According to DFT (PBE), R8 Si has a cell volume V (hexagonal axes) of 438.8 Å³ and a number of atoms in the cell of 24. According to r²SCAN+D3(BJ), BaPt$_2$Zn$_4$ (space group P4$_2$/mnm, tetragonal) has a volume of the conventional unit cell of 253.3 Å³ and a number of formula units Z of 2. According to MACE-MPA-0 (machine-learned potential), WMnMoAl (space group F$\bar{4}$3m, cubic) has a unit cell volume of 230.5 Å³ and a number of atoms in the cell of 16. According to DFT (PBEsol), Fr$_2$Rb$_3$KH$_6$ (space group Cm, monoclinic) has a conventional cell volume of 655.7 Å³ and a number of atoms in the cell of 24. At the LDA+U level, rutile MnF$_2$ (remark: not the ground state) shows a cell volume V (Z = 2) of 75.00 Å³ and a volume per atom of 12.50 Å³. According to DFT (r2SCAN), Zr$_2$CoS$_4$ (space group Cm, monoclinic) has a unit cell volume of 270.6 Å³, a number of atoms in the cell of 14 and a volume per atom of 19.33 Å³. At the DFT (PBEsol) level, Pd$_5$AuIn$_6$ (space group P2/m, monoclinic) shows a conventional cell volume of 210.2 Å³ and a number of atoms in the cell of 12. At the DFT (PBEsol) level, simple hexagonal Sn shows a cell volume of 26.64 Å³, a number of atoms in the cell of 1 and a volume per atom of 26.64 Å³. According to DFT (PBEsol), NbN (space group P$\bar{6}$2m, hexagonal) has a unit cell volume of 67.38 Å³ and a number of atoms in the cell of 6. According to HSE06+D3, 2H-WSe$_2$ has a conventional cell volume of 121.3 Å³ and a number of atoms in the cell of 6. At the PET-MAD-S 1.6 (machine-learned potential) level, HfZrN$_2$ (space group P$\bar{6}$m2, hexagonal) shows a cell volume V (4 atoms) of 47.08 Å³. According to r²SCAN+rVV10, Rb$_2$CeScS$_4$ (space group P2/m, monoclinic) has a unit cell volume (8 atoms) of 214.6 Å³.